Simulation summary

LN-type O3TiZn, Vac_Zn center, in the growth limit that most favours this defect by r2SCAN with HSE06 band edges => E_form at the VBM (q = +1) 2.65 eV, E_form at the VBM (q = -2) 5.42 eV
As5Co5Ta4 in I-4, H_i center, in the growth limit that most favours this defect by r2SCAN with HSE06 band edges => E_form at the VBM (q = +1) 0.10 eV, E_form at the VBM (q = -1) 3.35 eV
LaCuOSe in P4/nmm, Zr on La's site, in the growth that favours it most by r2SCAN with HSE06 band edges (remark: further charges may be stable) => E_form at the VBM (q = +1) 0.12 eV, E_form at the VBM (q = 0) 1.95 eV
Er3K4O8Sc in R-3m, Vac_Er center, in the growth limit that most favours this defect by r2SCAN with HSE06 band edges => E_form at the VBM (q = +1) 4.02 eV, E_form at the VBM (q = -2) 7.19 eV, E_form at the VBM (q = -3) 9.28 eV
scheelite-type SrMoO4 in I41/a, Mo vacancy, in the growth that favours it most by r2SCAN with HSE06 band edges => E_form at the VBM (q = +2) 1.08 eV, E_form at the VBM (q = +1) 2.36 eV, E_form at the VBM (q = 0) 5.51 eV, E_form at the VBM (q = -1) 8.60 eV, E_form at the VBM (q = -3) 16.07 eV
orthorhombic N5Ta3, Cl_N center, 8f site at (0, 0.05, 0.12), in equilibrium with the host's decomposition products by r2SCAN with HSE06 band edges (remark: further charges may be stable) => E_form at the VBM (q = +2) -1.95 eV, E_form at the VBM (q = +1) 0.27 eV, E_form at the VBM (q = 0) 2.50 eV
2H-WSe2 in P63/mmc, Cl on Se's site, in the growth that favours it most by r2SCAN+rVV10 with HSE06 band edges => E_form at the VBM (q = +1) 0.50 eV, E_form at the VBM (q = 0) 1.71 eV
ordered ZnSe0.5S0.5 in P3m1, Vac_Zn center, under growth conditions most conducive to the defect, on the 1a site at (0, 0, 0) by r2SCAN with HSE06 band edges => E_form at the VBM (q = +2) 2.25 eV, E_form at the VBM (q = -1) 2.67 eV, E_form at the VBM (q = -2) 3.55 eV
AlCuSeTe in Cc, Fe_Cu center, in the growth limit that most favours this defect by r2SCAN with HSE06 band edges => E_form at the VBM (q = +2) 0.19 eV, E_form at the VBM (q = +1) -0.01 eV, E_form at the VBM (q = 0) 0.91 eV, E_form at the VBM (q = -1) 3.56 eV, E_form at the VBM (q = -2) 5.93 eV
Cl2SiTb2 in P-3m1, Zr_Tb center, in the growth limit that most favours this defect by r2SCAN+rVV10 with HSE06 band edges => E_form at the VBM (q = +1) 0.92 eV, E_form at the VBM (q = 0) 1.10 eV
ordered Cd0.8Zn0.2S in R3m, Vac_Zn center, in the growth limit that most favours this defect by r2SCAN with HSE06 band edges (remark: further charges may be stable) => E_form at the VBM (q = +2) 0.62 eV, E_form at the VBM (q = 0) 1.95 eV, E_form at the VBM (q = -1) 2.75 eV, E_form at the VBM (q = -2) 3.94 eV
Ge2N6Sr5 in C2/c, Al_Ge center, chemical potential limit: equilibrium with host decomposition phases by r2SCAN with HSE06 band edges => E_form at the VBM (q = +2) 0.70 eV, E_form at the VBM (q = -1) 1.80 eV